Computed values

hexagonal CoGa₃Ho₂ (space group No. 194) by PBE => unit-cell volume 217.7 Å³, number of formula units Z 2
cubic AsRh₄Sb₃Zr₄ (space group No. 215) by HSE06 => cell volume V 239.8 Å³, number of formula units Z 1
BaGeO2(SO4) (space group P21) by r2SCAN => unit cell volume (72 atoms) 1066 Å³
half-Heusler RhSbTi (space group No. 216) by r2SCAN => unit cell volume 227.5 Å³, number of formula units Z 4
cubic Fe₃V (space group No. 223) by MS-B86bl (remark: doubtful) => volume of the conventional unit cell 96.22 Å³, number of formula units Z 2
tetragonal ordered PbSe₀.₅S₀.₅ (space group No. 123) by PET-OMAD-S (machine-learned potential) => unit-cell volume (4 atoms) 108.4 Å³
Fe5Al8 (space group I-43m) by r2SCAN => unit cell volume (Z = 4) 683.8 Å³
orthorhombic ClI₂Na₃ (space group No. 44) by MACE-MPA-0 (machine-learned potential) (remark: doubtful: it relaxed to a cell whose proportions differ from the given one's by over 8%) => conventional cell volume 473.0 Å³, number of formula units Z 2